Within rev-vdW-DF2, rhombohedral PtS8Ti3 [R-3m] (external pressure of 1.5 GPa) is found to have a volume of 19 Å³/atom.
Within r²SCAN+rVV10 with HSE06 band edges, MoTe2(0001) [P63/mmc] with a V2AlC(0001) [P63/mmc] overlayer (remark: this method failed a lab check: a barrier's change between two metals on one substrate) is found to have an n-type barrier height of 0.398 eV and a p-type barrier height of 0.811 eV.